Tl8Si3Te4Se6 (space group C2) by r2SCAN+rVV10 -> conventional cell volume (42 atoms) 1324 Å³, volume per atom 31.53 Å³